r2SCAN+rVV10 predicts that AuAg₂SbSe₄ in I4̄ has a cell volume V of 431.0 Å³ and a number of formula units Z of 2.